{"compound": "Mn3Fe", "space_group": "Pmmm", "method": "r2SCAN, by a search for non-collinear orders", "net moment μ_net with unconstrained spin directions [μB per formula unit]": 5.58}
{"compound": "FeRhO3", "space_group": "P63/mmc", "method": "r2SCAN+U, by a search for non-collinear orders", "net moment μ_net with unconstrained spin directions [μB per formula unit]": 0.00}
{"compound": "TaMn2Fe6", "space_group": "I4_1/amd, tetragonal", "method": "r2SCAN, by a search for non-collinear orders", "net moment μ_net with unconstrained spin directions [μB per formula unit]": 19.46}